Simulation summary

SiAsTe₃ in R3̄, No. 148, oxygen dopant on a tellurium site, at the allowed chemical potentials that minimize its formation energy / r²SCAN+rVV10 with HSE06 band edges (remark: further charges may be stable) / formation energy with Fermi level in mid gap 2.61 eV
K2NaLiSe2 in P-4m2 / DFT-r2SCAN / lattice constant a 4.640 Å / lattice constant c 7.474 Å / density 2.746 g/cm³ / mean distance to the nearest neighbour 2.975 Å / mean distance from Se to its 4 nearest neighbours 2.795 Å
β-AlGaO3/β-In0.25Ga1.75O3 on β-Ga2O3(001) / a dielectric-dependent hybrid + spin-orbit coupling / electron barrier from the first layer into the second -1.065 eV / calculated first layer's gap 6.044 eV / calculated second layer's gap 4.863 eV
In₂Mg₃Se₆ in R3, No. 146 / r²SCAN and r²SCAN+rVV10 / highest polar longitudinal frequency 341 cm-1
w-boron nitride, silicon dopant on a boron site, at the allowed chemical potentials that minimize its formation energy / r²SCAN with HSE06 band edges / formation energy with Fermi level at valence band top (charge +1) -0.27 eV
Cu2GeSeS2 in Cc / r²SCAN+rVV10 / shear modulus 34 GPa / Young's modulus 90 GPa
Cs3Na2CuAs2 in P63/mmc / r²SCAN+rVV10 / hole mass (in the ab plane) 4.8 m_e / hole mass (along c) 1.0 m_e
Ga₂AuMg₈ in C2/m, No. 12 / DFT-r2SCAN / mean Bader basin volume (Mg) 8.4 Å³ / mean Bader basin volume (Au) 54.6 Å³ / mean Bader basin volume (Ga) 49.8 Å³
ZnAl2Se2S2 in C2, electrons / HSE06 + spin-orbit coupling / Seebeck coefficient at 900 K (doping 1e+18 per cm³) -528 μV/K / Seebeck coefficient at 900 K (doping 1e+19 per cm³) -335 μV/K / Seebeck coefficient at 900 K (doping 1e+20 per cm³) -184 μV/K
hafnium nitride in R3̄m, No. 166 / DFT-r2SCAN / magnetic moment 0.00 μB per atom
HgPb in P63/mmc / DFT-r2SCAN / density 12.02 g/cm³ / cohesive energy 1.60 eV/atom / states at Fermi level 0.43 per eV per atom
MoV₈Nb₃ in P3m1, No. 156 / DFT-r2SCAN / unscreened plasma energy of free electrons 2.88 eV / least unscreened plasma energy over polarisations 2.14 eV / lowest plasmon 10.23 eV / sunlight absorbed by an opaque piece 37 % / daylight through a 10 nm film 11 % / width of hyperbolic range 0.00 eV
Zr2ON2 in P1 / DFT-r2SCAN / electrons per atom (filled shells, Zr 4d) 1.9 / band centre from the valence band top (filled shells, Zr 4d) -3.00 eV / electrons per atom (filled shells, O 2p) 5.0 / band centre from the valence band top (filled shells, O 2p) -3.71 eV / electrons per atom (filled shells, N 2p) 4.2 / band centre from the valence band top (filled shells, N 2p) -1.93 eV
Ga₅La in I4/mmm, No. 139 / DFT-r2SCAN / nearest neighbours (Ga–Ga) 2.44 Å / nearest neighbours (La–Ga) 3.31 Å
NiPdB₂O₆ in R3̄, No. 148 / r²SCAN+U / shear modulus 97 GPa / Young's modulus 247 GPa
PbGe₉ in R3m, No. 160 / DFT-PBEsol / lowest optical phonon at the zone centre (negative if imaginary) 28.14 cm⁻¹
Ni₂HfAs₂ in I4/mmm, No. 139 / DFT-PBEsol / volume 14.6 Å³ per atom
Ra2YOsO6 in Fm-3m / DFT-r2SCAN / calculated band gap 0.78 eV
Ni₂YGe in Pnma, No. 62 / DFT-r2SCAN / volume 15.7 Å³ per atom
NiFe₃Dy₂ in R3̄m, No. 166 / DFT-r2SCAN / formation energy -0.10 eV per atom
HfAuIn in I4/mmm / DFT-r2SCAN / resistivity times mean free path along worst axis 49.2 ×10⁻¹⁶ Ω m²
I4̄2d MgGeP₂ (001) with a Fd3̄m ZnGa₂O₄ (100) overlayer / r²SCAN+rVV10 / shortest distance across 1.83 Å
MgZnSe2 in P-4m2, +1.5% shear strain between [100] and [001] / PET-MAD-S 1.6 (machine-learned potential) / energy relative to the unstrained cell 0.667 meV/atom / shear stress 0.523 GPa
FeP3O9 in P-1 / r²SCAN+U / nearest neighbours (P–O) 1.45 Å / nearest neighbours (Fe–O) 1.92 Å
Au₅Ca in F4̄3m, No. 216 / DFT-r2SCAN / reflectance (450 nm) 58 % / reflectance (550 nm) 54 % / reflectance (633 nm) 62 % / reflectance (650 nm) 63 %
InAuPtSr in R3m, No. 160 / DFT-r2SCAN / states at the Fermi level per eV per atom of its element (Sr 4d) 0.28 / states at the Fermi level per eV per atom of its element (Pt 5d) 0.23 / states at the Fermi level per eV per atom of its element (Au 5d) 0.070 / states at the Fermi level per eV per atom of its element (In 5s) 0.063 / states at the Fermi level per eV per atom of its element (In 5p) 0.73
monoclinic gallium(III) oxide, nitrogen dopant on an oxygen site next to a hydrogen interstitial defect / DFT-HSE06 / transition level above valence band (+3/+2) 0.88 eV / transition level below conduction band (+3/+2) 3.30 eV / transition level above valence band (+2/0) 1.16 eV / transition level below conduction band (+2/0) 3.02 eV
RhMo₃B₃ in Cmcm, No. 63, neutral molybdenum-site vacancy, Wyckoff position 8f (0, 0.29, 0.11), in the Mo-rich limit / DFT-r2SCAN / formation energy 2.64 eV
Sr₂BaI₆ in C2/m, No. 12 / r²SCAN+rVV10 / electron mass (along b) 0.46 m_e / electron mass (at 3° from c) 0.59 m_e / electron mass (at 3° from the normal to the bc plane) 2.1 m_e
ZnGa₂Ni₃ in P3̄m1, No. 164 / DFT-HSE06 / calculated band gap 0.00 eV
Cd₂RhMg₃ in P4/mmm, No. 123 / DFT (LDA) / volume 17.5 Å³ per atom
Rh₂CoFe in P4/mmm, No. 123 / DFT-r2SCAN / states at the Fermi level 0.57 per eV per atom